Computed values

| Crystal | Space group | Theory | Volume of the conventional unit cell [Å³] | Number of atoms in the cell |
|---|---|---|---|---|
| ScNbOSe3 | P-1 | r2SCAN+rVV10 | 1383 | 72 |